{"formula": "Mg₄InGa₅", "sg": "P4/mmm, no. 123", "xc": "r2SCAN meta-GGA", "n(Ga 4p) per atom summed over filled states": 2.6, "band center ε_4p − EF of occupied Ga states [eV]": -3.17}
{"formula": "Tl₂TiF₆", "sg": "P3̄m1, no. 164", "case": "electron carriers", "xc": "HSE06 with spin–orbit coupling", "remark": "The electrons are so heavy that they may hop rather than move in bands, which the calculation assumes", "Seebeck coefficient at 300 K and a carrier concentration of 1e+18 cm⁻³ [μV K⁻¹]": -842, "Seebeck coefficient at 300 K and a carrier concentration of 1e+19 cm⁻³ [μV K⁻¹]": -644, "Seebeck coefficient at 300 K and a carrier concentration of 1e+20 cm⁻³ [μV K⁻¹]": -446, "Seebeck coefficient at 300 K and a carrier concentration of 1e+21 cm⁻³ [μV K⁻¹]": -254}